| crystal | symmetry | functional | result |
|---|---|---|---|
| La4AgZn | P4/mmm | r2SCAN | elastic constant C11 64.1 GPa; elastic constant C12 22.3 GPa; elastic constant C13 26.5 GPa; elastic constant C33 49.7 GPa; elastic constant C44 28.3 GPa; elastic constant C66 20.7 GPa |
| CrFe4 | Fmmm | r2SCAN | shear modulus 87 GPa |
| Tl3TiOF5 | P1 | r²SCAN shifted to the HSE06 gap | direct optical absorption onset E_onset at 1 μm⁻¹ 4.94 eV; direct optical absorption onset E_onset at 10 μm⁻¹ 5.32 eV; α at 589 nm (direct transitions only) 0.00 per μm |
| Sr3La3AlGa2Si3 | C2 | PBEsol | E_f -0.54 eV/atom |
| CsRb3Ba4As2Sb2 | I4mm | HSE06 | mean atomic volume 48.3 A^3/atom |
| K2CuVS4 | Fddd | r²SCAN+rVV10 | isochoric specific heat capacity (298 K) 0.561 J g⁻¹ K⁻¹ |
| BaNiSi3 | Cmcm | r2SCAN | elastic constant C11 160 GPa; elastic constant C12 53.2 GPa; elastic constant C13 37.3 GPa; elastic constant C22 113 GPa; elastic constant C23 57.8 GPa; elastic constant C33 147 GPa |
| La2Mg3Sn2 | C2/m | r2SCAN | small-sphere absorption in water over the 400–700 nm range 15 μm²/μm³; small-sphere absorption in water over the 700–1350 nm range 4.5 μm²/μm³ |